First-principles data

crystal; space group; method; states at Fermi level with spin-orbit coupling [per eV per atom]
orthorhombic Sn2Au3Ge; Cmc2_1, No. 36; r2SCAN; 0.41